{"compound": "Hf2Fe", "space_group": "I4/mcm", "method": "r²SCAN", "volume of the conventional unit cell (Z = 4) [Å³]": 217.2}
{"compound": "GeO8Si2Sn", "space_group": "P1", "method": "PBE+D3(BJ)", "unit-cell volume [Å³]": 196.9, "number of atoms in the cell": 12}
{"compound": "Y3CuS2", "space_group": "Immm", "method": "r²SCAN", "conventional cell volume [Å³]": 262.3, "number of formula units Z": 2}
{"compound": "Li2MgRb2Se4Zn", "space_group": "C222", "method": "r2SCAN+D3(BJ)-ATM", "unit cell volume (20 atoms) [Å³]": 494.9}
{"compound": "CuGaInO4", "space_group": "R3m", "method": "MACE-MPA-0 (machine-learned potential)", "cell volume (hexagonal axes) [Å³]": 252.9, "number of atoms in the cell": 21}
{"compound": "AsCdPPb", "space_group": "Cc", "method": "PET-OMat-S (machine-learned potential)", "unit cell volume (Z = 4) [Å³]": 471.8}
{"compound": "MgZnO2", "space_group": "P3m1", "method": "PET-OMAD-S+D3(BJ) (machine-learned potential)", "volume of the unit cell [Å³]": 46.47, "number of atoms in the cell": 4}
{"compound": "SrCaTi2O6", "space_group": "I-42m", "method": "MACE-MPA-0 (machine-learned potential)", "unit-cell volume [Å³]": 237.6, "number of formula units Z": 2}
{"compound": "boron oxide", "space_group": "Pbcn", "method": "r2SCAN0", "cell volume V (Z = 4) [Å³]": 147.0}
{"compound": "Cu2PbTe3", "space_group": "Imm2", "method": "PET-OMat-S (machine-learned potential)", "unit-cell volume [Å³]": 364.2, "number of formula units Z": 2}
{"compound": "tungsten dichloride dioxide", "space_group": "Pmc2_1", "method": "r2SCAN+rVV10", "conventional cell volume (10 atoms) [Å³]": 235.1}
{"compound": "Li2Ni5O6", "space_group": "P-3m1", "method": "r2SCANh", "conventional cell volume (26 atoms) [Å³]": 227.5}
{"compound": "BeTe4Zn3", "space_group": "I-42m", "method": "r2SCAN+rVV10", "volume of the unit cell [Å³]": 425.0, "number of atoms in the cell": 16}
{"compound": "InPo", "space_group": "Fm-3m", "method": "r²SCAN", "unit cell volume (Z = 4) [Å³]": 262.7, "volume per atom [Å³]": 32.84}
{"compound": "hcp Ru", "space_group": "P63/mmc", "method": "GGA-PBE", "unit-cell volume [Å³]": 27.59, "number of atoms in the cell": 2}
{"compound": "C8H12O2", "space_group": "P2_1", "method": "r2SCAN+rVV10", "conventional cell volume [Å³]": 352.0, "number of atoms in the cell": 44}
{"compound": "langasite-type Fe3O14Si2Sr3Ta", "method": "PBE0", "conventional cell volume [Å³]": 309.1, "number of atoms in the cell": 23, "volume per atom [Å³]": 13.44}
{"compound": "Au2BiNi6SbSn4", "space_group": "P1", "method": "GGA-PBEsol", "unit cell volume (14 atoms) [Å³]": 242.1, "volume per atom [Å³]": 17.29}
{"compound": "FLiSeSr", "space_group": "P4/nmm", "method": "r2SCAN-L", "unit cell volume (8 atoms) [Å³]": 151.0}
{"compound": "ReS4Zr", "space_group": "Cm", "method": "rVV10", "volume of the conventional unit cell [Å³]": 240.7, "number of atoms in the cell": 12, "volume per atom [Å³]": 20.06}
{"compound": "Na5O4Pu", "space_group": "C2/m", "method": "r²SCAN", "volume of the unit cell [Å³]": 335.4, "number of formula units Z": 2}
{"compound": "Ag2AuInSn4", "space_group": "P-3m1", "method": "MACE-MPA-0 (machine-learned potential)", "cell volume V [Å³]": 203.7, "number of formula units Z": 1, "volume per atom [Å³]": 25.46}
{"compound": "Cu2La2O5", "space_group": "Pnma", "method": "r2SCAN+U", "cell volume V (Z = 4) [Å³]": 477.4}
{"compound": "CN4Ti5", "space_group": "R-3m", "method": "PET-MAD-S 1.6 (machine-learned potential)", "volume of the unit cell (hexagonal axes) [Å³]": 290.7, "number of formula units Z": 3}